Simulation summary

When HfZrZn<sub>4</sub> in Immm, orthorhombic is calculated with DFT (r2SCAN), the second-order elastic constant C<sub>44</sub> is 83.8 GPa, the second-order elastic constant C<sub>55</sub> is 86.9 GPa and the second-order elastic constant C<sub>66</sub> is 88.8 GPa.
We ran r²SCAN+rVV10 on C<sub>12</sub>H<sub>12</sub>CaN<sub>2</sub>O<sub>8</sub> in P2<sub>1</sub>/c, monoclinic and found that its second-order elastic constant C<sub>44</sub> is 16.1 GPa, its second-order elastic constant C<sub>55</sub> is 13.7 GPa, its second-order elastic constant C<sub>66</sub> is 9.1 GPa, its second-order elastic constant C<sub>15</sub> is 1.3 GPa, its second-order elastic constant C<sub>25</sub> is 5.0 GPa and its second-order elastic constant C<sub>35</sub> is 9.6 GPa.
When NiTa<sub>2</sub>O<sub>6</sub> in P4<sub>2</sub>/mnm, tetragonal is calculated with r²SCAN+U, the second-order elastic constant C<sub>11</sub> is 268 GPa, the second-order elastic constant C<sub>12</sub> is 178 GPa, the second-order elastic constant C<sub>13</sub> is 153 GPa, the second-order elastic constant C<sub>33</sub> is 407 GPa, the second-order elastic constant C<sub>44</sub> is 89.5 GPa and the second-order elastic constant C<sub>66</sub> is 197 GPa.
When Ba<sub>2</sub>Zn(BO<sub>3</sub>)<sub>2</sub> in C2/m, monoclinic is calculated with DFT (r2SCAN), the second-order elastic constant C<sub>46</sub> is 13.2 GPa.
When Mg2GaAl3 in R-3m is calculated with DFT (r2SCAN), the second-order elastic constant C<sub>11</sub> is 111 GPa, the second-order elastic constant C<sub>12</sub> is 47.6 GPa, the second-order elastic constant C<sub>13</sub> is 46.2 GPa, the second-order elastic constant C<sub>33</sub> is 110 GPa, the second-order elastic constant C<sub>44</sub> is 27.8 GPa and the second-order elastic constant C<sub>14</sub> is 3.8 GPa.
We ran DFT (r2SCAN) on Ca<sub>2</sub>BiPtO<sub>6</sub> in P2<sub>1</sub>/c, monoclinic and found that its second-order elastic constant C<sub>46</sub> is 2.7 GPa.
When AuSnAs2 in C2/m is calculated with DFT (r2SCAN), the second-order elastic constant C<sub>44</sub> is 36.7 GPa, the second-order elastic constant C<sub>55</sub> is 37.6 GPa, the second-order elastic constant C<sub>66</sub> is 34.3 GPa, the second-order elastic constant C<sub>15</sub> is 34.3 GPa, the second-order elastic constant C<sub>25</sub> is -17.0 GPa and the second-order elastic constant C<sub>35</sub> is 7.0 GPa.
When BaRu<sub>2</sub>Sb<sub>2</sub> in I4/mmm, tetragonal is calculated with r²SCAN+rVV10, the second-order elastic constant C<sub>11</sub> is 160 GPa, the second-order elastic constant C<sub>12</sub> is 63.0 GPa, the second-order elastic constant C<sub>13</sub> is 53.3 GPa, the second-order elastic constant C<sub>33</sub> is 54.4 GPa, the second-order elastic constant C<sub>44</sub> is 44.2 GPa and the second-order elastic constant C<sub>66</sub> is 66.5 GPa.
We ran DFT (r2SCAN) on NiRhGe<sub>2</sub> in Pmc2<sub>1</sub>, orthorhombic and found that its second-order elastic constant C<sub>11</sub> is 173 GPa, its second-order elastic constant C<sub>12</sub> is 133 GPa, its second-order elastic constant C<sub>13</sub> is 149 GPa, its second-order elastic constant C<sub>22</sub> is 236 GPa, its second-order elastic constant C<sub>23</sub> is 116 GPa and its second-order elastic constant C<sub>33</sub> is 280 GPa.
We ran DFT (r2SCAN) on BaGe<sub>6</sub> in Cmcm, orthorhombic and found that its second-order elastic constant C<sub>11</sub> is 143 GPa, its second-order elastic constant C<sub>12</sub> is 31.7 GPa, its second-order elastic constant C<sub>13</sub> is 29.6 GPa, its second-order elastic constant C<sub>22</sub> is 115 GPa, its second-order elastic constant C<sub>23</sub> is 21.0 GPa and its second-order elastic constant C<sub>33</sub> is 90.3 GPa.
We ran r²SCAN+rVV10 on Tl2GeSe3 in P-1 and found that its second-order elastic constant C<sub>45</sub> is 0.8 GPa, its second-order elastic constant C<sub>46</sub> is -0.5 GPa and its second-order elastic constant C<sub>56</sub> is -0.1 GPa.
We ran DFT (r2SCAN) on Ba8Ga7 in P213 and found that its second-order elastic constant C<sub>11</sub> is 41.1 GPa, its second-order elastic constant C<sub>12</sub> is 14.5 GPa and its second-order elastic constant C<sub>44</sub> is 12.6 GPa.